DFT results

When ZrTi₅ (P6̄m2) is calculated with PBEsol, the unit-cell volume is 105.7 Å³ and the number of atoms in the cell is 6.
We ran r²SCAN+rVV10 on Y7Cu3Te12 (P1) and found that its unit cell volume is 677.2 Å³, its number of atoms in the cell is 22 and its volume per atom is 30.78 Å³.
We ran HSEsol on Pt₂CuGa (Fm3̄m) and found that its cell volume is 217.6 Å³ and its number of atoms in the cell is 16.
When RbI2 (C2/m) is calculated with LDA, the volume of the conventional unit cell is 516.7 Å³ and the number of atoms in the cell is 12.
When LaHf₂CoIr (Cmcm) is calculated with HSE06, the unit cell volume (Z = 4) is 420.6 Å³.
We ran AM05 on IrRu (Pmmn) and found that its unit cell volume is 54.24 Å³, its number of formula units Z is 2 and its volume per atom is 13.56 Å³.
We ran PBEsol on Ag₂MgGeS₂Se₂ (Fmm2) and found that its unit-cell volume is 750.9 Å³ and its number of formula units Z is 4.
When K₇AsS₂ (P6₃/mmc) is calculated with HSE06+D3, the cell volume (20 atoms) is 660.8 Å³ and the volume per atom is 33.04 Å³.
We ran PBEsol on Cs2PbCl2Br2 (I4/mmm) and found that its cell volume is 558.9 Å³, its number of atoms in the cell is 14 and its volume per atom is 39.92 Å³.
We ran MACE-MPA-0 (machine-learned potential) on Se (Pm3̄m) and found that its unit-cell volume is 23.45 Å³, its number of atoms in the cell is 1 and its volume per atom is 23.45 Å³.
We ran r²SCAN+rVV10 on NaAgCl4 (P-1) and found that its unit cell volume (6 atoms) is 149.8 Å³.
We ran PET-OMat-S (machine-learned potential) on ScBiTi₂O₆ (P4/mmm) and found that its unit cell volume is 119.4 Å³ and its number of atoms in the cell is 10.